As1 Ga1 In1 P1 (space group Pmc2<sub>1</sub>, No. 26) was studied in LDA, where its volume of the conventional unit cell equals 188.7 Å³ and its number of atoms in the cell equals 8.
Cs2ThSnS4 (space group P2/m) was studied in OFR2, where its unit cell volume (8 atoms) equals 245.2 Å³.
Within r2SCAN, Fe1 Te1 (space group P6<sub>3</sub>/mmc, No. 194) is found to have a unit-cell volume (Z = 2) of 80.07 Å³.
Within rigid-ion Morse (force field), Co1 O3 Sn1 (space group R32, No. 155) is found to have a unit cell volume (hexagonal axes) of 341.5 Å³ and a number of atoms in the cell of 30.
Ba1 P2 Ta1 (space group R-3m, No. 166) was studied in LDA, where its volume of the conventional unit cell (hexagonal axes) equals 255.5 Å³ and its number of formula units Z equals 3.
Cu3 Ta1 (space group Fm-3m, No. 225) was studied in MACE-MPA-0 (machine-learned potential), where its cell volume V (Z = 4) equals 215.4 Å³.
As3 B1 Ga2 (space group I-4m2, No. 119) was studied in r2SCAN, where its cell volume equals 234.5 Å³ and its number of atoms in the cell equals 12.
HfSiO4 (space group I-4m2) was studied in LDA, where its cell volume V equals 132.0 Å³ and its number of atoms in the cell equals 12.
Au2 Ir1 Pd4 Pt1 (space group I4/mmm, No. 139) was studied in PBEsol, where its conventional cell volume equals 241.6 Å³ and its number of atoms in the cell equals 16.
Within r2SCAN, Al5 Ca1 Pt3 (space group Pnma, No. 62) is found to have a cell volume V of 619.2 Å³ and a number of atoms in the cell of 36.
Nb4O5 (space group P42/nmc) was studied in PBEsol, where its unit-cell volume (18 atoms) equals 209.4 Å³.
Xe (space group Fmmm, No. 69) was studied in r2SCAN+D3(BJ), where its volume of the conventional unit cell equals 545.9 Å³, its number of atoms in the cell equals 8 and its volume per atom equals 68.23 Å³.
Within LDA, Al1 Rh2 Sc1 (space group P4/mmm, No. 123) is found to have a unit cell volume of 56.68 Å³, a number of formula units Z of 1 and a volume per atom of 14.17 Å³.
F6 Hg3 S2 Si1 (space group P-3m1, No. 164) was studied in r2SCAN+rVV10, where its unit-cell volume (12 atoms) equals 203.5 Å³.
Within MACE-MPA-0 (machine-learned potential), elpasolite Cs<sub>2</sub>KCoF<sub>6</sub> is found to have a unit cell volume (Z = 4) of 827.5 Å³.
Within r2SCAN, Ge1 Mo1 O4 (space group P-1, No. 2) is found to have a conventional cell volume (36 atoms) of 365.8 Å³.